Formula	Space group	Case	Functional	Remark	Result
Ga7Se10	R32	Se vacancy, site 9d at 0.59 0 0	r2SCAN+rVV10 with HSE06 band edges	further charges may be stable	emission linewidth at 300 K for hole capture by the -1 charge state 0.30 eV
In6WO12	R-3	Sn atom occupying an In lattice site	r2SCAN with HSE06 band edges	further charges may be stable	emission linewidth at 300 K for hole capture by the 0 charge state 0.64 eV
Ca3Al2O6	I4/mmm	O self-interstitial	r2SCAN with HSE06 band edges	further charges may be stable	luminescence band width at 300 K for capture of an electron by the defect with charge -1 0.73 eV
MgB9N	R-3m	Si atom occupying a N lattice site	r2SCAN with HSE06 band edges	further charges may be stable	emission linewidth at 300 K for hole capture by the -1 charge state 0.46 eV
SrIn2S4	Fddd	Sr on In's site, site 32h at 0.09 0 0.95	r2SCAN+rVV10 with HSE06 band edges	further charges may be stable	luminescence band width at 300 K for capture of an electron by the defect with charge 0 0.47 eV
NASICON-type RbZr2(PO4)3	-	Rb vacancy	r2SCAN with HSE06 band edges	further charges may be stable	luminescence band width at 300 K for capture of an electron by the defect with charge 0 0.83 eV
Sr2Zn2O2SeS	P3m1	O vacancy, site 1c at 2/3 1/3 0.94	r2SCAN with HSE06 band edges	further charges may be stable	emission linewidth at 300 K for hole capture by the 0 charge state 0.47 eV
chalcopyrite CuBSe2	I-42d	Br on Se's site	r2SCAN with HSE06 band edges	-	emission linewidth at 300 K for hole capture by the 0 charge state 0.26 eV
24R-SiC	-	C vacancy, site 3a at 0 0 0.24	r2SCAN with HSE06 band edges	-	emission linewidth at 300 K for hole capture by the +1 charge state 0.48 eV
wurtzite-derived MgGeN2	-	N self-interstitial	r2SCAN with HSE06 band edges	-	luminescence band width at 300 K for capture of an electron by the defect with charge +1 0.76 eV
ordered In0.125Al0.875N	Cm	N-on-In antisite defect	HSE06	-	emission linewidth at 300 K for hole capture by the 0 charge state 0.65 eV
SrGeTeO6	P312	H in an interstitial position	r2SCAN with HSE06 band edges	-	emission linewidth at 300 K for hole capture by the -1 charge state 0.69 eV
MgAl2O4 spinel	Fd-3m	Mg vacancy	HSE06	-	luminescence band width at 300 K for capture of an electron by the defect with charge -1 0.80 eV
GeAsSe	Pnna	P on Se's site	HSE06	-	emission linewidth at 300 K for hole capture by the -1 charge state 0.25 eV
BaBe2Si2O7	Pmn21	Ni atom occupying a Be lattice site	r2SCAN with HSE06 band edges	-	emission linewidth at 300 K for hole capture by the -1 charge state 0.84 eV
AgInW2O8	P2/c	In vacancy	r2SCAN with HSE06 band edges	-	luminescence band width at 300 K for capture of an electron by the defect with charge -2 0.50 eV
pseudobrookite MgTi2O5	-	Ti-on-Mg antisite defect	r2SCAN with HSE06 band edges	further charges may be stable	emission linewidth at 300 K for hole capture by the +1 charge state 0.64 eV
Ca3(BO3)2	R-3c	Ca vacancy	r2SCAN with HSE06 band edges	further charges may be stable	luminescence band width at 300 K for capture of an electron by the defect with charge -1 0.82 eV
ZnZrNb2O8	P2	Li atom occupying a Zn lattice site	r2SCAN with HSE06 band edges	-	luminescence band width at 300 K for capture of an electron by the defect with charge 0 0.66 eV
ZnTaO3F	P-1	Eu atom occupying a Zn lattice site	r2SCAN with HSE06 band edges	-	emission linewidth at 300 K for hole capture by the 0 charge state 0.58 eV
polar orthorhombic ZrO2	-	C atom occupying an O lattice site, site 4a at 0.13 0.43 0.36	r2SCAN with HSE06 band edges	further charges may be stable	luminescence band width at 300 K for capture of an electron by the defect with charge +3 0.70 eV
ZnRh2O4 spinel	-	F atom occupying an O lattice site	r2SCAN with HSE06 band edges	-	emission linewidth at 300 K for hole capture by the 0 charge state 0.40 eV
SrGaTaO5	C2/c	Ga-on-Ta antisite defect	r2SCAN with HSE06 band edges	-	luminescence band width at 300 K for capture of an electron by the defect with charge -1 0.70 eV
RbCdCl3	Pnma	Y on Cd's site	r2SCAN+rVV10 with HSE06 band edges	-	emission linewidth at 300 K for hole capture by the 0 charge state 0.63 eV